r2SCAN predicts that NbWMo2 (space group P4/mmm) has a hull distance of 16 meV per atom, a cohesive energy E_c of 6.51 eV atom⁻¹, a total density of states (TDOS) at E_F of 0.46 per eV per atom, an unenhanced Sommerfeld coefficient γ of 4.32 mJ/(mol K²), a ρ_calc of 12 g/cm^3 and a SOC-corrected formation energy of -0.085 eV atom⁻¹.
r2SCAN gives tetragonal Al3Ag12Mg (space group P4/mmm) a hull distance of 36 meV per atom, a cohesive energy E_c of 2.98 eV atom⁻¹, a total density of states (TDOS) at E_F of 0.28 per eV per atom, an unenhanced Sommerfeld coefficient γ of 10.7 mJ/(mol K²) and a ρ_calc of 8.61 g/cm^3.
r2SCAN predicts that La2Pt (space group C2/m) has a hull distance of 42 meV per atom, a cohesive energy E_c of 5.39 eV atom⁻¹, a total density of states (TDOS) at E_F of 0.86 per eV per atom, an unenhanced Sommerfeld coefficient γ of 6.09 mJ/(mol K²), a ρ_calc of 8.49 g/cm^3 and a SOC-corrected formation energy of -0.857 eV atom⁻¹.
r2SCAN gives tetragonal PtRu3V2 (space group I41/amd) a hull distance of 124 meV per atom, a cohesive energy E_c of 5.88 eV atom⁻¹, a total density of states (TDOS) at E_F of 1.16 per eV per atom, an unenhanced Sommerfeld coefficient γ of 16.38 mJ/(mol K²), a ρ_calc of 12.11 g/cm^3 and a SOC-corrected formation energy of -0.234 eV atom⁻¹.
r2SCAN+U predicts that Cu3ZnNi4O12 (space group Im-3) has a hull distance of 121 meV per atom, a total density of states (TDOS) at E_F of 0.19 per eV per atom, an unenhanced Sommerfeld coefficient γ of 8.8 mJ/(mol K²) and a ρ_calc of 6.30 g/cm^3.
r2SCAN gives ZrNiZn11 (space group C2/m) a hull distance of 18 meV per atom, a cohesive energy E_c of 2.24 eV atom⁻¹, a total density of states (TDOS) at E_F of 0.29 per eV per atom, an unenhanced Sommerfeld coefficient γ of 8.8 mJ/(mol K²) and a ρ_calc of 7.83 g/cm^3.
r2SCAN gives cubic AuAgMgCa (space group F-43m) a hull distance of 68 meV per atom, a cohesive energy E_c of 2.99 eV atom⁻¹, a total density of states (TDOS) at E_F of 0.42 per eV per atom, an unenhanced Sommerfeld coefficient γ of 4.00 mJ/(mol K²), a ρ_calc of 7.28 g/cm^3 and a SOC-corrected formation energy of -0.468 eV atom⁻¹.
r2SCAN+rVV10 predicts that cubic Mn2AgTe4 (space group Fd-3m) has a hull distance of 15 meV per atom, a cohesive energy E_c of 3.22 eV atom⁻¹, a total density of states (TDOS) at E_F of 0.43 per eV per atom, an unenhanced Sommerfeld coefficient γ of 7.00 mJ/(mol K²), a ρ_calc of 6.33 g/cm^3 and a SOC-corrected formation energy of -0.346 eV atom⁻¹.